## Te [#152]
DFT (PBEsol) results
remark: doubtful: it relaxed to a cell whose proportions differ from the given one's by over 8%
volume of the unit cell (3 atoms): 96.16 Å³
volume per atom: 32.05 Å³

## Zn4SnSe5 [#166]
DFT (PBEsol) results
unit cell volume (hexagonal axes): 604.9 Å³
number of atoms in the cell: 30